DFT results

| crystal | space group | system | functional | remark | result |
|---|---|---|---|---|---|
| Ra2UO3N | No. 71 | - | r2SCAN shifted to the HSE06 gap | - | onset of direct absorption at 1 per μm 3.71 eV; theoretical onset above band gap 0.56 eV; onset of direct absorption at 10 per μm 4.99 eV; direct absorption at 589 nm 0.00 per μm; efficiency of an ideal solar cell 0.5 μm thick by direct absorption 0.7 % |
| K3Sb | No. 194 | - | DFT (r2SCAN) | - | shear modulus 7 GPa; Young's modulus 18 GPa |
| MgVO3 | No. 63 | (010) plane strained biaxially by -1% | OFR2 | - | largest spin moment on one atom 0.989 μB; median energy of the optical transitions 6.903 eV |
| Y2PdSn | No. 38 | - | DFT (r2SCAN) | - | field gradient Vzz (Pd) 10.2 ×10²¹ V/m²; field gradient's asymmetry (Pd) 0.15; quadrupole coupling size (Pd) 163 MHz; highest NQR line (Pd) 48.6 MHz; field gradient Vzz (Sn) -2.00 ×10²¹ V/m²; field gradient's asymmetry (Sn) 0.88 |
| Ba2TaNbO6 | No. 225 | - | r2SCAN+rVV10 | - | magnetic moment 0.0 μB/atom |
| In4Sb | No. 164 | - | MACE-MPA-0 (machine-learned potential) | - | highest zone-centre vibration of the computed cell 82.97 cm⁻¹ |
| LuH2Br | No. 166 | - | hybrid DFT (HSE06) | - | theoretical least direct gap 2.74 eV; theoretical band gap with spin-orbit coupling 2.30 eV |
| P63/mmc AuSn(0001) on P63/mmc Ti3Al(0001) | - | - | r2SCAN+rVV10 | - | shortest distance across 2.52 Å |
| C6F4I2 | P21/c | -2% biaxial strain in the (001) plane | HSE06+D3 | - | theoretical smallest direct gap 4.063 eV |
| BaGeF6 | No. 166 | - | DFT (r2SCAN) | - | distance to the next valence band 0.00 eV |
| SrIr4Sn6 | I-42m | - | DFT (r2SCAN) | - | interband ε2 (0.5 eV) 16; interband ε2 (0.75 eV) 6.6; interband ε2 (1 eV) 8.7; interband ε2 (1.25 eV) 9.3; interband ε2 (1.5 eV) 7.5; interband ε2 (2 eV) 10 |
| NaRaBS3 | No. 12 | - | DFT (r2SCAN) | - | mean Bader basin volume (Na) 9.1 Å³; mean Bader basin volume (Ra) 31.1 Å³; mean Bader basin volume (B) 4.5 Å³; mean Bader basin volume (S) 33.0 Å³ |
| WPtGe | No. 129 | - | LAK | doubtful: it includes the strain energy of another functional's geometry | formation energy 0.1 eV/atom |
| 4H-SiC | - | defect pair of a gallium dopant on a silicon site and a fluorine dopant on a carbon site | hybrid DFT (HSE06) | - | binding energy (positive if they attract) (Fermi level at the valence band's top) 2.09 eV; binding energy (positive if they attract) (Fermi level at mid-gap) 1.40 eV; binding energy (positive if they attract) (Fermi level at the conduction band's bottom) 0.94 eV; binding energy (positive if they attract) (between neutral defects) 3.98 eV |
| Cr8Re | I4/mmm | (001) surface | DFT (r2SCAN) | - | work function 3.9 eV |
| YInSeS | No. 187 | - | r2SCAN+rVV10 | - | bulk over shear modulus 1.83; longitudinal sound speed 4.00 km/s; transverse sound speed 2.25 km/s; mean sound speed 2.51 km/s; Debye temperature 250 K; minimum lattice thermal conductivity 0.53 W/(m K) |
| Y4Zn2S | No. 12 | - | DFT (r2SCAN) | - | electrons per atom (filled shells, Y 4d) 2.2; band centre from the Fermi level (filled shells, Y 4d) -1.69 eV; electrons per atom (filled shells, Zn 3d) 9.9; band centre from the Fermi level (filled shells, Zn 3d) -7.08 eV; electrons per atom (filled shells, S 3p) 4.6; band centre from the Fermi level (filled shells, S 3p) -5.06 eV |
| NASICON-type SrZr4(PO4)6 | - | antisite zirconium on the strontium sublattice | r2SCAN with HSE06 band edges | - | zero phonon line (hole capture at charge +1) 3.47 eV; relaxation energy (hole capture at charge +1) 1.50 eV; mean phonon energy (hole capture at charge +1) 64 meV; classical barrier to nonradiative capture (hole capture at charge +1) 0.65 eV; emission peak if radiative (hole capture at charge +1) 1.97 eV; emission width at 300 K (hole capture at charge +1) 0.79 eV |
| Mg2Hg2Te3Se | Cm | - | SevenNet-0 (machine-learned potential) | - | bulk modulus 36 GPa |
| In2GeSe | No. 122 | interstitial hydrogen, growth conditions giving the lowest defect formation energy | r2SCAN+rVV10 with HSE06 band edges | - | formation energy with Fermi level at valence band top (charge +1) 0.80 eV; formation energy with Fermi level at valence band top (charge 0) 1.28 eV |
| CsKAgNbS4 | No. 82 | - | r2SCAN+rVV10 | - | formation energy -1.1 eV/atom |
| Tm6Ta5C11 | C2/m | dilute O solute | DFT (r2SCAN) | - | heat of solution of O on C's site -7.16 eV; heat of solution of O on C's site at saturation -0.33 eV; change of volume by one atom of O on C's site 0.2 Å³ |
| K3TlSc2O6 | No. 12 | - | DFT (r2SCAN) | - | electron effective mass 0.68 m_e |
| TiSi2C3 | No. 156 | - | MACE-MPA-0 (machine-learned potential) | - | volume 11 Å³/atom |